Computed values

With PBEsol, we obtain for ordered Mg0.25Cd0.75Te in Pmm2 (+1.2% shear deformation between [001] and [010]) a lowest zone-center optical phonon frequency (negative if imaginary) of 32.48 1/cm.
Measurements on Al0.2Ga0.8N (alloy, P63mc) find an electronic permittivity of 4.65 (film, along c, infrared reflectance fit). Calculations on ordered Al0.2Ga0.8N in I4/m with r2SCAN yield a lowest zone-center optical phonon frequency (negative if imaginary) of 176.7 1/cm, an average high-frequency dielectric constant of 6.694, a direction-averaged n(0) of 2.587 and a refractive index difference ne − no of 0.013.
Calculations on Rh2CuV in Fm-3m with PBEsol yield a lowest zone-center optical phonon frequency (negative if imaginary) of 179.2 1/cm.
With MACE-MPA-0 (machine-learned potential), we obtain for RbLi2As in R-3m a lowest zone-center optical phonon frequency (negative if imaginary) of 33.69 1/cm.
With PBEsol, we obtain for BeOsGe in I4mm a lowest zone-center optical phonon frequency (negative if imaginary) of 179.3 1/cm, an average high-frequency dielectric constant of 18.05, a κl,avg (300 K) of 27.67 W/m·K, a κ_lat ⊥ c at 300 K of 29.20 W/m·K, a c-axis phonon thermal conductivity κph at T = 300 K of 24.61 W/m·K and a κl,avg (300 K, no isotope scattering) of 31.43 W/m·K.
With r2SCAN, we obtain for Mo3Cu2 in I4/mmm a lowest zone-center optical phonon frequency (negative if imaginary) of 124.3 1/cm.
With HSE06, we obtain for NbMo3Al4 in Pm a lowest zone-center optical phonon frequency (negative if imaginary) of 105.4 1/cm.
Calculations on ZrNb2N in P4/nmm with PET-OMat-S (machine-learned potential) yield a lowest zone-center optical phonon frequency (negative if imaginary) of 77.67 1/cm.